Calculated properties

| compound | symmetry | theory | remark | result |
|---|---|---|---|---|
| BiKTeS | P2<sub>1</sub>/c | r²SCAN+rVV10 | - | cell volume 513.8 Å³; number of atoms in the cell 16 |
| RuFeMn<sub>4</sub> | Cmmm | DFT (r2SCAN) | - | volume of the conventional unit cell 161.2 Å³; number of atoms in the cell 12; volume per atom 13.43 Å³ |
| ordered GaP<sub>0.2</sub>As<sub>0.8</sub> | Cm | PET-OMat-S+D3(BJ) (machine-learned potential) | - | cell volume 447.2 Å³; number of atoms in the cell 20 |
| perovskite calcium ruthenium trioxide | - | DFT-PBEsol | doubtful | cell volume V (Z = 4) 221.6 Å³ |
| PtMg<sub>2</sub>Ca<sub>8</sub> | C2/m | DFT (r2SCAN) | - | cell volume V (Z = 2) 749.8 Å³ |
| K<sub>3</sub>SbO<sub>3</sub> | R3m | r²SCAN+rVV10 | - | conventional cell volume (hexagonal axes, Z = 3) 421.1 Å³; volume per atom 20.05 Å³ |
| ZnMgO<sub>2</sub> | I4<sub>1</sub>/amd | DFT-PBE | - | unit-cell volume 158.2 Å³; number of formula units Z 4 |
| NbTaTi<sub>2</sub>C<sub>4</sub> | P4mm | DFT-PBEsol | - | unit cell volume 83.94 Å³; number of formula units Z 1 |
| In<sub>6</sub>Au<sub>3</sub>Ba<sub>3</sub>SiGe<sub>2</sub> | Fmm2 | PET-OMat-S (machine-learned potential) | - | unit-cell volume 1589 Å³; number of atoms in the cell 60 |
| TaYCaSrO<sub>6</sub> | P-1 | DFT (r2SCAN) | - | conventional cell volume 272.0 Å³; number of formula units Z 2 |
| ScLuN<sub>2</sub> | C2/m | PET-OMAD-S (machine-learned potential) | - | unit-cell volume 190.7 Å³; number of atoms in the cell 16 |
| IrAuAg2 | Pmm2 | DFT-PBEsol | - | unit cell volume 64.28 Å³; number of formula units Z 1 |
| ordered Ta<sub>0.5</sub>Nb<sub>0.5</sub>Mo | C2/m | r²SCAN+D3(BJ)-ATM+SOC | - | unit cell volume (8 atoms) 132.4 Å³; volume per atom 16.54 Å³ |
| Ir<sub>2</sub>ULi | Fm-3m | DFT-PBE | - | unit cell volume 272.2 Å³; number of atoms in the cell 16 |
| Be<sub>2</sub>TlF<sub>5</sub> | C2/c | DFT (r2SCAN) | - | cell volume 457.0 Å³; number of formula units Z 4 |
| PbIn<sub>6</sub>Sr<sub>2</sub> | P-3m1 | DFT (r2SCAN) | - | conventional cell volume (Z = 1) 265.4 Å³ |
| Re<sub>2</sub>Nb<sub>5</sub> | R-3m | DFT (r2SCAN) | - | unit cell volume (hexagonal axes, 21 atoms) 354.9 Å³ |
| Cu<sub>2</sub>LuSrSb<sub>2</sub> | P-3m1 | DFT (r2SCAN) | - | unit-cell volume (6 atoms) 140.3 Å³ |
| AcNaK<sub>2</sub>Cl<sub>6</sub> | P2<sub>1</sub>/c | r²SCAN+rVV10 | - | conventional cell volume 600.0 Å³; number of formula units Z 2 |
| SnPtLa | P-62m | DFT-PBE | - | volume of the unit cell (9 atoms) 217.8 Å³ |
| Ni<sub>2</sub>NaSbO<sub>6</sub> | P312 | r²SCAN+U | - | unit cell volume 126.7 Å³; number of formula units Z 1; volume per atom 12.67 Å³ |
| molybdenum monoarsenide | P-6m2 | optB86b-vdW | - | volume of the unit cell 32.41 Å³; number of atoms in the cell 2; volume per atom 16.21 Å³ |
| zinc telluride | P4<sub>2</sub>/mnm | SOGGA11 | - | unit-cell volume 258.4 Å³; number of formula units Z 4 |
| Si<sub>2</sub>O<sub>3</sub>F<sub>2</sub> | P6mm | DFT (r2SCAN) | - | volume of the unit cell (7 atoms) 116.2 Å³ |